{"compound": "orthorhombic BaZn₂AlGe", "space_group": "Fmm2", "method": "HISS", "unit-cell volume [Å³]": 440.5, "number of atoms in the cell": 20}